Formula  Symmetry  Functional  Result
RhTi6N4  Cmcm  DFT-r2SCAN  unscreened intraband plasma energy 3.16 eV; lowest unscreened intraband plasma energy over electric-field directions 2.54 eV; lowest plasmon energy ħω_pl 11.88 eV; plasmonic FOM (−Re ε/Im ε) at 633 nm 0.28; total solar absorptance of an opaque surface 40 %; VLT (10 nm film) 28 %
FeCuZn4  #65  DFT-r2SCAN  unscreened intraband plasma energy 6.96 eV; lowest unscreened intraband plasma energy over electric-field directions 6.72 eV; lowest plasmon energy ħω_pl 13.31 eV; plasmonic FOM (−Re ε/Im ε) at 633 nm 0.03; total solar absorptance of an opaque surface 35 %; VLT (10 nm film) 19 %
La2Au3InGe4  #115  DFT-r2SCAN  unscreened intraband plasma energy 3.18 eV; lowest unscreened intraband plasma energy over electric-field directions 2.16 eV; lowest plasmon energy ħω_pl 12.77 eV; plasmonic FOM (−Re ε/Im ε) at 633 nm 0.01; total solar absorptance of an opaque surface 39 %; VLT (10 nm film) 20 %
V2Ga3Al4  C2/m  DFT-r2SCAN  unscreened intraband plasma energy 2.37 eV; lowest unscreened intraband plasma energy over electric-field directions 2.15 eV; lowest plasmon energy ħω_pl 16.86 eV; total solar absorptance of an opaque surface 44 %; VLT (10 nm film) 13 %; spectral width of the indefinite-permittivity range 0.00 eV
V2Co2Rh  #127  DFT-r2SCAN  unscreened intraband plasma energy 3.23 eV; lowest unscreened intraband plasma energy over electric-field directions 2.54 eV; lowest plasmon energy ħω_pl 11.13 eV; total solar absorptance of an opaque surface 36 %; VLT (10 nm film) 8 %; spectral width of the indefinite-permittivity range 0.00 eV
Ti4C2BiS  #187  DFT-r2SCAN  unscreened intraband plasma energy 4.13 eV; lowest unscreened intraband plasma energy over electric-field directions 2.27 eV; lowest plasmon energy ħω_pl 19.94 eV; plasmonic FOM (−Re ε/Im ε) at 633 nm 0.06; total solar absorptance of an opaque surface 44 %; VLT (10 nm film) 29 %
Hf2CuAs  #11  DFT-r2SCAN  unscreened intraband plasma energy 3.97 eV; lowest unscreened intraband plasma energy over electric-field directions 2.61 eV; lowest plasmon energy ħω_pl 18.24 eV; total solar absorptance of an opaque surface 51 %; VLT (10 nm film) 33 %; spectral width of the indefinite-permittivity range 0.00 eV
Fe2CoInN  P4/mmm  DFT-r2SCAN  unscreened intraband plasma energy 3.32 eV; lowest unscreened intraband plasma energy over electric-field directions 2.87 eV; lowest plasmon energy ħω_pl 15.23 eV; total solar absorptance of an opaque surface 50 %; VLT (10 nm film) 28 %; spectral width of the indefinite-permittivity range 0.00 eV